First-principles data

## Sr3InN [C2/m, No. 12]
r2SCAN+rVV10 results
energy above the hull (EAH): 115 meV/atom
cohesive energy: 3.23 eV/atom
calculated density: 3.94 g/cc

## CsTl3Po2 [Immm, No. 71]
r2SCAN+rVV10 results
energy above the hull (EAH): 19 meV/atom
cohesive energy: 2.57 eV/atom
calculated density: 7.88 g/cc
formation energy with SOC: -0.396 eV/atom

## KGaAsH [P3m1, No. 156]
r2SCAN results
energy above the hull (EAH): 0.0 meV/atom
cohesive energy: 2.73 eV/atom
calculated density: 3.62 g/cc

## NaVOF4·H2O [Pna21, No. 33]
r2SCAN results
energy above the hull (EAH): 0.0 meV/atom
cohesive energy: 4.38 eV/atom
calculated density: 2.67 g/cc

## NiCoP2S6 [C2]
r2SCAN+rVV10 results
energy above the hull (EAH): 26 meV/atom
cohesive energy: 3.94 eV/atom
calculated density: 3.30 g/cc

## Mg2NiCl6 [C2/m, No. 12]
r2SCAN+U+rVV10 results
energy above the hull (EAH): 6 meV/atom
calculated density: 2.76 g/cc

## Cs5I4F [I4, No. 79]
r2SCAN+rVV10 results
energy above the hull (EAH): 83 meV/atom
cohesive energy: 3.00 eV/atom
calculated density: 3.99 g/cc
formation energy with SOC: -1.933 eV/atom

## dilanthanum triselenide [P-3m1, No. 164]
r2SCAN+rVV10 results
energy above the hull (EAH): 98 meV/atom
cohesive energy: 5.57 eV/atom
calculated density: 5.72 g/cc
measured: La2Se3 (I-43d): cohesive energy 5.11 eV per atom (heats of formation), density 6.32 g/cm³

## Ca2Fe3O8 [P-1, No. 2]
r2SCAN+U results
energy above the hull (EAH): 40 meV/atom
calculated density: 3.97 g/cc

## SrPuIrO6 [P-31c, No. 163]
r2SCAN results
energy above the hull (EAH): 99 meV/atom
cohesive energy: 5.48 eV/atom
calculated density: 7.55 g/cc
formation energy with SOC: -2.278 eV/atom

## RbK4Br5 [Immm, No. 71]
r2SCAN+rVV10 results
energy above the hull (EAH): 4 meV/atom
cohesive energy: 3.17 eV/atom
calculated density: 2.96 g/cc

## CaBi6O4(AsO4)4 [P-1, No. 2]
r2SCAN results
energy above the hull (EAH): 0.0 meV/atom
cohesive energy: 4.30 eV/atom
calculated density: 7.10 g/cc
formation energy with SOC: -1.488 eV/atom

## RbHg2PaBr6 [P21/c, No. 14]
r2SCAN+rVV10 results
energy above the hull (EAH): 91 meV/atom
cohesive energy: 3.10 eV/atom
calculated density: 5.27 g/cc
formation energy with SOC: -1.280 eV/atom

## C9H14Cl2OTi [P21, No. 4]
r2SCAN+rVV10 results
energy above the hull (EAH): 184 meV/atom
cohesive energy: 4.51 eV/atom
calculated density: 1.61 g/cc

## Na2Ca(CO3)2 [R-3, No. 148]
r2SCAN results
energy above the hull (EAH): 14 meV/atom
cohesive energy: 5.45 eV/atom
calculated density: 2.61 g/cc
measured: Na2Ca(CO3)2 (zemkorite): density 2.46 g/cm³ (natural, K-bearing)

## Li4CaBi2 [R-3m, No. 166]
r2SCAN results
energy above the hull (EAH): 9 meV/atom
cohesive energy: 2.62 eV/atom
calculated density: 4.97 g/cc
formation energy with SOC: -0.742 eV/atom